Calculated properties

DFT (LDA) predicts that cubic HgTe (F-43m) has a volume of the conventional unit cell (8 atoms) of 271.6 Å³.
DFT-PBE predicts that SrCsBr3 (Pnma) has a volume of the conventional unit cell (Z = 4) of 824.2 Å³.
r²SCAN+D4 gives LuOF (R-3m) a volume of the conventional unit cell (hexagonal axes) of 221.6 Å³ and a number of formula units Z of 6.
DFT-PBEsol gives Co4Hg3CuS8 (R-3m) a volume of the conventional unit cell (hexagonal axes) of 818.4 Å³ and a number of atoms in the cell of 48.
DFT-r2SCAN predicts that MoVH4 (P4/mmm) has a volume of the conventional unit cell of 41.04 Å³ and a number of atoms in the cell of 6.
DFT-r2SCAN gives Sn2InBa (Pnma) a volume of the conventional unit cell (16 atoms) of 534.4 Å³.
optB88-vdW predicts that rock salt SrS (Fm-3m) has a volume of the conventional unit cell (Z = 4) of 219.9 Å³.
DFT-r2SCAN gives W4B (Pmmm) a volume of the conventional unit cell of 141.8 Å³, a number of atoms in the cell of 10 and a volume per atom of 14.18 Å³.
DFT-r2SCAN predicts that SrSnSSe (P4/mmm) has a volume of the conventional unit cell of 111.1 Å³ and a number of formula units Z of 1.
DFT-r2SCAN gives SiO2N (Cmc2_1) a volume of the conventional unit cell (32 atoms) of 409.3 Å³ and a volume per atom of 12.79 Å³.
PET-OMat-S (machine-learned potential) predicts that HfMnCoSn (F-43m) has a volume of the conventional unit cell (16 atoms) of 242.5 Å³.
r²SCAN+rVV10 gives Tl10Hf5O2F30 (P-1) a volume of the conventional unit cell of 773.1 Å³, a number of atoms in the cell of 47 and a volume per atom of 16.45 Å³.
DFT-HSE06 gives Y3PSb2 (C2/m) a volume of the conventional unit cell of 325.8 Å³ and a number of atoms in the cell of 12.
DFT-r2SCAN predicts that OsRhYb2O6 (C2/m) has a volume of the conventional unit cell of 233.8 Å³ and a number of formula units Z of 2.
DFT-r2SCAN predicts that Mg3La8 (C2/m) has a volume of the conventional unit cell (Z = 2) of 760.5 Å³.
DFT (LDA) gives SrSeS (Cmcm) a volume of the conventional unit cell (Z = 4) of 305.3 Å³.
PET-OMat-S (machine-learned potential) gives CuCd8 (C2/m) a volume of the conventional unit cell of 390.7 Å³ and a number of atoms in the cell of 18.
DFT-r2SCAN predicts that MgK2Cl4 (I4/mmm) has a volume of the conventional unit cell (Z = 2) of 380.2 Å³.
AM05 predicts that Al2ZnB6 (P6/mmm) has a volume of the conventional unit cell (Z = 1) of 76.87 Å³.
DFT-PBEsol predicts that Cs5CuSb2 (R-3m) has a volume of the conventional unit cell (hexagonal axes) of 1016 Å³ and a number of formula units Z of 3.
DFT-r2SCAN gives Zr4SiC3 (P6_3/mmc) a volume of the conventional unit cell (Z = 2) of 235.0 Å³.
SevenNet-0 (machine-learned potential) gives Al2CoIr (P4/mmm) a volume of the conventional unit cell (Z = 1) of 50.66 Å³.
DFT-r2SCAN gives Sr2TiGeO6 (Fm-3m) a volume of the conventional unit cell of 457.3 Å³, a number of atoms in the cell of 40 and a volume per atom of 11.43 Å³.
DFT-PBEsol predicts that Al2CuZr (P4/mmm) has a volume of the conventional unit cell (Z = 1) of 63.82 Å³.